Simulation summary

Calculations on vanadium phosphide (VP) [P63/mmc, No. 194] (lattice fixed to that of TiP) with DFT-PBE yield a DOS within ~0.2 eV of EF of 1.187 states/eV per atom.
Calculations on Ni4YCe [F-43m, No. 216] with DFT (r2SCAN) yield a largest atom-resolved magnetic moment of 0.47 μ_B, a saturation magnetisation μ_0M_s of 0.07 T, an absolute spin polarisation at the Fermi level of 63 % and a ferromagnetic stabilization energy relative to the lowest competing magnetic order of 8 meV per magnetic atom.
Calculations on Ga3P2Sb [I-4m2, No. 119] with DFT-PBEsol yield a lowest optical phonon frequency at Γ (imaginary shown as negative) of 60.32 cm^-1, an average κL at room temperature of 20.36 W/m-K, an in-plane (⊥ c) lattice thermal conductivity at room temperature of 24.42 W/m-K and a direction-averaged lattice contribution to the thermal conductivity at room temperature with every element isotopically pure of 21.04 W/m-K.
Calculations on U3Cs2Si2O13 [R-3m, No. 166] with DFT (r2SCAN) (remark: the magnetic order is undecided) yield a net spin moment of 0.10 μB per atom.
Calculations on Rb2Hf3O7 [P2/m] with r²SCAN+rVV10 yield a min ω_opt(Γ) of 37 cm^-1 and a frequency of the highest optical mode at the Γ point (LO–TO splitting included) of 887 cm^-1.
With DFT-PBE, we obtain for the BrSi–SiBr dimer structure (ε = +1.5%) a strain plus steric repulsion energy of 0.05 eV per dimer and an ionisation energy I of 5.38 eV.
With DFT-PBE, we obtain for clinopyroxene ScNaGe2O6 a theoretical density of 3.96 g/cm3, an energy relative to competing phases of -25 meV per atom and an E_coh of 5.34 eV/atom.
Calculations on InCd2AgSe4 [I-4, No. 82] with hybrid DFT (HSE06) yield a theoretical VBM–CBM gap of 1.15 eV.